Crystal & Symmetry & Theory & Volume of the conventional unit cell [Å³] & Number of atoms in the cell \\
\hline
TiSi$_{3}$Ge$_{4}$ & P-43m & SevenNet-0 (machine-learned potential) & 183.1 & 8 \\